DFT results

1. TiV2As3 (space group Pmc21): r²SCAN energy above the hull (EAH) 96 meV per atom, cohesive energy 4.47 eV/atom, N(EF) 0.26 per eV per atom, γ_bare 3.72 mJ/(mol K²), calculated density 6.33 g cm⁻³
2. TaCoGe (space group Pnma): r²SCAN energy above the hull (EAH) 111 meV per atom, cohesive energy 5.88 eV/atom, N(EF) 0.22 per eV per atom, γ_bare 1.59 mJ/(mol K²), calculated density 12.56 g cm⁻³, formation energy with SOC -0.363 eV/atom